DFT results

Mo2LiSbO8 in C2/c, no. 15 was studied in r2SCAN, where its electron Frohlich coupling equals 4.39, its electron polaron binding equals 306 meV, its hole Frohlich coupling equals 4.38, its hole polaron binding equals 310 meV and its mean longitudinal polar phonon equals 66 meV.

Within MACE-MPA-0+D3(BJ) (machine-learned potential), NOCl in Pnma, no. 62 (under 3 GPa pressure) is found to have a volume of 16.6 Å³/atom.

Within r2SCAN, AlCa2Ba in P4mm, no. 99 is found to have a magnetic moment of 0.07 μB/atom.

Ni2PtPdGeSi in P4mm, no. 99 ([110] axis strained uniaxially by -1.6%) was studied in MACE-MPA-0 (machine-learned potential), where its energy relative to the unstrained cell equals 2.083 meV/atom and its uniaxial stress, positive in tension equals -3.205 GPa.